Task: estimate the r2SCAN+U result for K4Ni3F10 (I4/mmm).
Answer: heat of formation -2.71 eV atom⁻¹

Task: estimate the r²SCAN result for Mg3Pd12Zn (P4/mmm).
Answer: heat of formation -0.42 eV atom⁻¹

Q: What does rVV10 give for CrAs (Pnma)?
A: The heat of formation is -0.09 eV atom⁻¹.

Task: estimate the GGA-PBEsol result for Y3CoZn2 intermetallic (P4/mmm).
Answer: heat of formation -0.28 eV atom⁻¹

Task: estimate the r²SCAN result for ordered ScTe0.5S0.5 (R3m).
Answer: heat of formation -1.73 eV atom⁻¹

Task: estimate the r²SCAN result for sodium lithium cadmium chloride (Na3Li3CdCl8) (R-3m).
Answer: heat of formation -1.94 eV atom⁻¹

Task: estimate the r2SCAN+U+rVV10 result for Ba2Ag2O5 (Pna21).
Answer: heat of formation -1.51 eV atom⁻¹

Task: estimate the r²SCAN result for TiNi4Pt3 (I4/mmm).
Answer: heat of formation -0.37 eV atom⁻¹

Task: estimate the PBE+D3 result for Cs2Cd3Te4 (Ibam).
Answer: heat of formation -0.68 eV atom⁻¹

Q: What does vdW-DF2 give for hafnium copper sulfide (HfCu3S4) (P-43m)?
A: The heat of formation is -0.79 eV atom⁻¹.

Q: What does r2SCAN+rVV10 give for CaB2O4 (Pbcn)?
A: The heat of formation is -2.95 eV atom⁻¹.
When it is measured, the formation enthalpy is -2030.9 kJ/mol (single crystal, 298 K).

Task: estimate the r²SCAN result for NbNi2Si2 (I4/mmm).
Answer: heat of formation -0.60 eV atom⁻¹

Task: estimate the GGA-PBEsol result for HfTe (P63mc).
Answer: heat of formation -0.20 eV atom⁻¹

Task: estimate the HSE06+D3(BJ) result for Nb2SO3 (Pm).
Answer: heat of formation -1.95 eV atom⁻¹

Task: estimate the PET-OMat-S (machine-learned potential) result for Ti2ZnAl3 (Cmmm).
Answer: heat of formation -0.41 eV atom⁻¹

Q: What does B3LYP give for barium zirconium nitride (BaZrN2) (P4/nmm)?
A: The heat of formation is -1.46 eV atom⁻¹.

Task: estimate the r2SCAN, corrected for spin-orbit coupling result for AlB2-type TaB2 (P6/mmm).
Answer: heat of formation -0.67 eV atom⁻¹
In experiments on TaB2 (P6/mmm), the formation enthalpy is -209.3 kJ/mol (298 K).

Q: What does GGA-PBEsol give for ZrPtGa (P-62m)?
A: The heat of formation is -1.01 eV atom⁻¹.

Q: What does HSE06 give for ordered Zn0.75Hg0.25S (Amm2)?
A: The heat of formation is -0.74 eV atom⁻¹.

Q: What does LDA give for Cd2Hg2SeTe3 (Fmm2) (remark: doubtful: it includes the strain energy of another functional's geometry)?
A: The heat of formation is -0.27 eV atom⁻¹.

Task: estimate the r²SCAN result for ZnSiTeO6 (P-31c).
Answer: heat of formation -1.78 eV atom⁻¹

Task: estimate the r²SCAN result for Mn2Pd3Ga intermetallic (Cmmm).
Answer: heat of formation -0.56 eV atom⁻¹

Q: What does PET-OMAD-S (machine-learned potential) give for Mo3As2P (R32)?
A: The heat of formation is -0.43 eV atom⁻¹.

Task: estimate the r2SCAN+rVV10 result for Ag6Br5F (P3m1).
Answer: heat of formation -0.46 eV atom⁻¹